Calculated properties

Formula & Symmetry & System & Method & Remark & Result & experimental value \\
\hline
CaLaSi & Pnma, no. 62 & - & r²SCAN & - & energy above hull 56 meV/atom; cohesive energy 4.13 eV/atom; states at Fermi level 0.28 per eV per atom; unenhanced Sommerfeld coefficient 1.98 mJ/(mol K²); density 3.98 g/cm³ & - \\
MgZr2Mo & P4/mmm & +2.25% uniaxial strain along [001] & PBEsol+DMFT & - & electronic heat capacity coefficient γ 9.188 mJ/(mol K²) & - \\
Ga2O5Zn2 & P2_1, no. 4 & - & PET-MAD, harmonic, at constant volume, on a structure that the potential relaxed and DFT didn't & - & harmonic heat capacity at 298 K by a learned potential 172.8 J/(mol K) & - \\
CrCu3Se3Te & R3m, no. 160 & - & PBEsol+DMFT & - & electronic heat capacity coefficient γ 61.416 mJ/(mol K²) & - \\
CoGaNi2 & P4/mmm, no. 123 & - & PBEsol+DMFT & - & electronic heat capacity coefficient γ 44.68 mJ/(mol K²) & - \\
Mo2TaTi & Fm-3m, no. 225 & - & GGA-PBEsol & - & lowest optical phonon at the zone centre (negative if imaginary) 188.7 cm⁻¹; mean linear thermal expansion coefficient at 300 K 6.780 10⁻⁶/K; mean Grüneisen parameter at 300 K 1.721; heat capacity at constant pressure at 300 K 97.80 J/(mol K); entropy at 298.15 K 128.68 J/(mol K) & - \\
F2Hg3S2 & I2_13, no. 199 & - & r²SCAN & - & vibrational entropy (50 K) 66.5 J/(mol K); vibrational entropy (100 K) 135.1 J/(mol K); vibrational entropy (200 K) 230.3 J/(mol K); vibrational entropy (298 K) 294.0 J/(mol K); vibrational entropy (600 K) 412.3 J/(mol K); vibrational entropy (1000 K) 500.5 J/(mol K) & - \\
Al5W2 & P4/mbm, no. 127 & - & r²SCAN & - & energy above hull 105 meV/atom; cohesive energy 4.93 eV/atom; states at Fermi level 0.41 per eV per atom; unenhanced Sommerfeld coefficient 6.79 mJ/(mol K²); density 7.36 g/cm³; formation energy with spin-orbit coupling -0.081 eV/atom & - \\
BMn7O12 & I4_1/acd, no. 142 & - & r²SCAN+U & - & energy above hull 0.0 meV/atom; states at Fermi level 0.34 per eV per atom; unenhanced Sommerfeld coefficient 16.0 mJ/(mol K²); density 4.92 g/cm³ & - \\
amorphous Ge0.34Te0.34As0.32 & - & - & r²SCAN+rVV10 & a learned potential made the glass & vibrational entropy at 300 K 5.05 k_B per atom; zero-point energy 24.8 meV/atom & - \\
ScPtGa4 & Cmcm & - & r²SCAN & - & energy above hull 56 meV/atom; cohesive energy 4.12 eV/atom; states at Fermi level 0.26 per eV per atom; unenhanced Sommerfeld coefficient 3.72 mJ/(mol K²); density 8.35 g/cm³; formation energy with spin-orbit coupling -0.605 eV/atom & - \\
Cu2Mg3Pd & P4/mmm, no. 123 & - & r²SCAN & - & energy above hull 48 meV/atom; cohesive energy 3.12 eV/atom; states at Fermi level 0.32 per eV per atom; unenhanced Sommerfeld coefficient 4.56 mJ/(mol K²); density 5.51 g/cm³ & - \\
Ge2LaLiMg2 & P-3m1, no. 164 & - & r²SCAN & - & energy above hull 0.0 meV/atom; cohesive energy 3.42 eV/atom; states at Fermi level 0.07 per eV per atom; unenhanced Sommerfeld coefficient 0.96 mJ/(mol K²); density 4.37 g/cm³ & - \\
O7Sc5 & C2/m, no. 12 & - & r²SCAN, quasi-harmonic to first order, at constant pressure, with the electrons' part, if any & - & heat capacity at constant pressure at 300 K by r2SCAN 238 J/(mol K) & - \\
La8PS3Se4 & R-3m, no. 166 & - & r²SCAN+rVV10 & - & energy above hull 0.0 meV/atom; cohesive energy 5.90 eV/atom; states at Fermi level 0.48 per eV per atom; unenhanced Sommerfeld coefficient 18.1 mJ/(mol K²); density 5.98 g/cm³ & - \\
Fe6GaMn & P-6m2, no. 187 & - & PBEsol+DMFT & - & electronic heat capacity coefficient γ 101.28 mJ/(mol K²) & - \\
LiAlSi2O6 & C2/c & - & r²SCAN & - & vibrational entropy (50 K) 4 J/(mol K); vibrational entropy (100 K) 21 J/(mol K); vibrational entropy (200 K) 76 J/(mol K); vibrational entropy (298 K) 131 J/(mol K); vibrational entropy (600 K) 263 J/(mol K); vibrational entropy (1000 K) 378 J/(mol K) & standard entropy 129 J/(mol K) (α-spodumene, 298 K) \\
Ga2Hf3Sb & Pbcm, no. 57 & - & r²SCAN & - & energy above hull 0.0 meV/atom; cohesive energy 5.17 eV/atom; states at Fermi level 0.46 per eV per atom; unenhanced Sommerfeld coefficient 6.54 mJ/(mol K²); density 11.54 g/cm³; formation energy with spin-orbit coupling -0.619 eV/atom & - \\
PPtZr2 & P2_1/m, no. 11 & - & r²SCAN & - & energy above hull 88 meV/atom; cohesive energy 6.41 eV/atom; states at Fermi level 0.43 per eV per atom; unenhanced Sommerfeld coefficient 4.04 mJ/(mol K²); density 9.26 g/cm³; formation energy with spin-orbit coupling -1.294 eV/atom & - \\
potassium lutetium double phosphate (K3Lu(PO4)2) & P2_1/m, no. 11 & - & r²SCAN & - & vibrational entropy (50 K) 28 J/(mol K); vibrational entropy (100 K) 97 J/(mol K); vibrational entropy (200 K) 218 J/(mol K); vibrational entropy (298 K) 311 J/(mol K); vibrational entropy (600 K) 510 J/(mol K); vibrational entropy (1000 K) 675 J/(mol K) & - \\
Mn2NNiZn & P4/mmm, no. 123 & - & r²SCAN & - & energy above hull 90 meV/atom; cohesive energy 3.80 eV/atom; states at Fermi level 0.45 per eV per atom; unenhanced Sommerfeld coefficient 5.25 mJ/(mol K²); density 7.10 g/cm³ & - \\
CuS3Sr2 & Immm, no. 71 & - & PBEsol+DMFT & - & electronic heat capacity coefficient γ 1.752 mJ/(mol K²) & - \\
Ba5Ta4O15 & P-3m1 & - & r²SCAN & - & isochoric heat capacity (50 K) 110 J/(mol K); isochoric heat capacity (100 K) 250 J/(mol K); isochoric heat capacity (200 K) 406 J/(mol K); isochoric heat capacity (298 K) 482 J/(mol K); isochoric heat capacity (600 K) 562 J/(mol K); isochoric heat capacity (1000 K) 586 J/(mol K) & - \\
CuIn3Mg4 & P4/mmm, no. 123 & - & r²SCAN & - & energy above hull 27 meV/atom; cohesive energy 2.35 eV/atom; states at Fermi level 0.35 per eV per atom; unenhanced Sommerfeld coefficient 6.72 mJ/(mol K²); density 5.04 g/cm³ & - \\
melilite-type Be2O7SiY2 & - & - & r²SCAN & - & vibrational entropy (50 K) 6 J/(mol K); vibrational entropy (100 K) 31 J/(mol K); vibrational entropy (200 K) 100 J/(mol K); vibrational entropy (298 K) 167 J/(mol K); vibrational entropy (600 K) 329 J/(mol K); vibrational entropy (1000 K) 469 J/(mol K) & - \\
Y2OsGa3 & P63/mmc & - & r²SCAN+DMFT at 600 K with a fixed double counting & - & magnetic ions' share of the states at the poorer edge of the gap by DMFT, taken as 0 if there is no gap or a wide band sets it 0.00 %; electronic heat capacity coefficient by DMFT 4.92 mJ/(mol K²) & - \\
beta-silver vanadium trioxide (AgVO3) & Cm, no. 8 & - & r²SCAN & - & vibrational entropy (50 K) 15.5 J/(mol K); vibrational entropy (100 K) 40.5 J/(mol K); vibrational entropy (200 K) 85.5 J/(mol K); vibrational entropy (298 K) 120.5 J/(mol K); vibrational entropy (600 K) 195.5 J/(mol K); vibrational entropy (1000 K) 256.0 J/(mol K) & - \\
AsNbSi & P4/nmm, no. 129 & - & PBEsol+DMFT & - & electronic heat capacity coefficient γ 1.482 mJ/(mol K²) & - \\
Br9Cs3Ho2 & R-3c, no. 167 & - & r²SCAN+rVV10 & - & vibrational entropy (50 K) 181 J/(mol K); vibrational entropy (100 K) 363 J/(mol K); vibrational entropy (200 K) 584 J/(mol K); vibrational entropy (298 K) 720 J/(mol K); vibrational entropy (600 K) 960 J/(mol K); vibrational entropy (1000 K) 1138 J/(mol K) & - \\
MgAu2Al2 & Pmmn & - & r²SCAN & - & energy above hull 40 meV/atom; cohesive energy 3.64 eV/atom; states at Fermi level 0.27 per eV per atom; unenhanced Sommerfeld coefficient 3.15 mJ/(mol K²); density 8.71 g/cm³; formation energy with spin-orbit coupling -0.522 eV/atom & - \\
CoP2Ti6 & P-62m, no. 189 & - & r²SCAN & - & energy above hull 51 meV/atom; cohesive energy 5.24 eV/atom; states at Fermi level 0.61 per eV per atom; unenhanced Sommerfeld coefficient 12.87 mJ/(mol K²); density 5.14 g/cm³ & - \\
glassy C$_{0.43}$Si$_{0.31}$H$_{0.26}$ (density 1.889 g/cm³) & - & - & r²SCAN+rVV10 & a learned potential made the glass & vibrational entropy at 300 K 1.046 k_B per atom; zero-point energy 152 meV/atom & - \\